compound & symmetry & case & theory & band gap of the r2SCAN run from which G0W0 starts [eV] \\
\hline
Tl$_3$S$_2$ & P2$_1$/m & start: r²SCAN & derived from DFT (r2SCAN) & 0.87 \\
LiCuO & I4/mmm & - & derived from DFT (r2SCAN) & 1.49 \\